With r2SCAN meta-GGA, we obtain for orthorhombic Y<sub>5</sub>Mg<sub>13</sub>Cu<sub>5</sub> (No. 63) a mean Y Bader volume of 19.0 Å3, a mean Mg Bader volume of 16.0 Å3 and a mean Cu Bader volume of 39.8 Å3.